Computed values

compound  space group  method  remark  hole mass in HSE06, in the heaviest direction [mₑ]
orthorhombic ordered Ba0.5Ca0.5TiO3  Amm2, no. 38  DFT-HSE06  or more  50